A random alloy of Nb0.222Ta0.778S3 in P21/m was studied in r2SCAN+rVV10, where its E_f equals -0.97 eV/atom.

Within r2SCAN + SOC, electrons as charge carriers in monoclinic magnesium indium fluoride (Mg₃In₂F₈) in C2/m is found to have a highest power factor normalised by the relaxation time at 300 K of 13 ×10¹⁰ W/(m K² s), a highest power factor normalised by the relaxation time at 600 K of 35 ×10¹⁰ W/(m K² s) and a highest power factor normalised by the relaxation time at 900 K of 55 ×10¹⁰ W/(m K² s).

Within r2SCAN+U, rhombohedral cesium indium neptunium chloride (CsIn₂NpCl₆) in R3 is found to have a m(Np) of 3.69 Bohr magnetons.

monoclinic Y-Co-Sn compound Y₂Co₂Sn in C2/c was studied in r2SCAN + SOC, where its magnetic anisotropy constant K equals 0.88 MJ/m³ and its magnetocrystalline anisotropy energy equals 0.28 meV per magnetic atom.

Within r²SCAN, tetragonal Na-Sn compound NaSn₅ in P4̄2₁m is found to have an average volume per atom of 30.1 Å3/atom.

P-421m BaTe3(100) on R-3m Ba3Nb2O8(01-12) was studied in r2SCAN+rVV10 with HSE06 band edges, where its VBM of BaTe₃ relative to Ba₃Nb₂O₈ equals 1.93 eV and its CBM of BaTe₃ relative to Ba₃Nb₂O₈ equals -2.88 eV.

CdCl2-type NiI2 in R-3m was studied in RPBE, where its ε∞ equals 5.67.

Within r²SCAN, orthorhombic Co₃C (tricobalt carbide) in Pnma (absolute temperature 300 K) is found to have a phonon frequency below which 50% of the heat is carried for a grain size of 100 nm of 100 cm-1 and a phonon frequency below which 90% of the heat is carried for a grain size of 100 nm of 204 cm-1.